Simulation summary

Task: estimate the PET-OMat-S (machine-learned potential) result for ordered Hf0.5Zr0.5O2 (Cmmm).
Answer: cell volume V (12 atoms) 154.7 Å³